DFT results

Crystal & Space group & Case & Method & Remark & Total magnetic moment per atom [μB/atom] \\
\hline
Ce$_{4}$CI$_{2}$BrCl$_{2}$ & C2/m & - & r2SCAN+U & - & 0.0 \\
K$_{2}$RuO$_{4}$ & Pnma & - & r2SCAN & - & 0.0 \\
LaCe$_{2}$Pd$_{4}$Ge$_{2}$Si$_{2}$ & Immm & - & r2SCAN & - & 0.0 \\
CaAl2Se2S2 & Fddd & - & HSE06 & - & 0.0 \\
GdY$_{3}$Ti$_{4}$O$_{12}$ & Pm & - & PBEsol & not the ground state & 0.5 \\
Au$_{2}$MnRhS$_{4}$ & P2 & 1 + 1 superlattice & r2SCAN & - & 0.5 \\
LiSr$_{7}$Cu$_{24}$O$_{32}$ & Cmm2 & - & r2SCAN+U & the magnetic order is undecided & 0.0 \\
BaMnWO$_{6}$ & P312 & -1% uniaxial strain along [11-20] & HSEsol & - & 0.3 \\
KCrTeSe & F$\bar{4}$3m & - & r2SCAN+rVV10 & - & 0.8 \\
RhPu$_{2}$N$_{2}$ & I4/mmm & - & r2SCAN & - & 0.0 \\
TaNbMoMn & P4mm & (110)-oriented surface, 6.6 Å film & PBEsol & - & 0.3 \\
MnPuO$_{4}$(OH)$_{2}$ & Cm & - & r2SCAN+U & - & 0.5 \\
Y$_{6}$CrGe & C2/m & - & r2SCAN & - & 0.0 \\
Mn$_{3}$Fe$_{3}$GaSiB & P$\bar{6}$ & - & r2SCAN & - & 1.7 \\
BaGeS$_{3}$ & P2$_{1}$/c & - & r2SCAN+rVV10 & - & 0.0 \\
BiSnF$_{5}$ & P4mm & - & r2SCAN+rVV10 & - & 0.0 \\